[r²SCAN+U] tetragonal MnTiMoO₆ [#102]: 2p orbital population per O atom (occupied states) = 4.9, normalized first moment of the occupied O 2p projected density of states about the VBM = -3.69 eV
[r²SCAN] amorphous Ge35Sb14Se29Te22 (remark: a learned potential made the glass): ε(0) = 29.051